When orthorhombic LuCuO3 (#62) is calculated with HSE06 hybrid DFT, the B (HSE06) is 140 GPa, the elastic shear modulus μ at the HSE06 level is 71 GPa and the HSE06 Young's modulus is 183 GPa.